Simulation summary

triclinic C$_{26}$H$_{34}$N$_4$ in P-1
functional: DFT (r2SCAN)
r2SCAN band gap before spin-orbit correction: 1.78 eV

tetragonal NaCu$_2$AsSe$_4$ in I-42m
functional: DFT (r2SCAN)
r2SCAN band gap before spin-orbit correction: 0.45 eV